DFT results

formula; symmetry; functional; result
orthorhombic TaNbN2; Imm2; PET-MAD-S 1.6 (machine-learned potential); conventional cell volume (8 atoms) 86.84 Å³
tetragonal Ir2InGa; P4/mmm; DFT-PBEsol; "conventional cell volume 60.59 Å³; number of formula units Z 1; volume per atom 15.15 Å³"
tetragonal elemental silver (Ag); I4/mmm; DFT-PBE; "conventional cell volume 35.95 Å³; number of atoms in the cell 2"
triclinic Sn2S3Se; P1; HSE06+D3; conventional cell volume (6 atoms) 147.3 Å³
TiBr3Cl; C2; PBE+D3(BJ); conventional cell volume (Z = 4) 562.5 Å³
rhombohedral K2NiTeO6; R3; r2SCAN+U; "conventional cell volume (hexagonal axes) 417.3 Å³; number of formula units Z 3"
orthorhombic Cd3MoN4; Pmn21; PET-OMat-S (machine-learned potential); "conventional cell volume 251.4 Å³; number of atoms in the cell 16"
LiAlTe2; P3m1; PET-OMAD-S (machine-learned potential); "conventional cell volume 103.8 Å³; number of formula units Z 1"